FeSi-type RuSi (space group P2₁3)
functional: r2SCAN with HSE06 band edges
p type limit above valence band: -1.18 eV
n type limit below conduction band: -0.30 eV

Ag₂SiSe₃ (space group P2₁/c)
functional: r2SCAN with HSE06 band edges
p type limit above valence band: 0.16 eV
n type limit below conduction band: 0.60 eV

KF·2H2O (space group Pmc21)
functional: r2SCAN+rVV10 with HSE06 band edges
remark: only lower bounds
p type limit above valence band: 2.45 eV

hexagonal Al₄SiC₄
functional: r2SCAN with HSE06 band edges
p type limit above valence band: 1.20 eV
n type limit below conduction band: 0.80 eV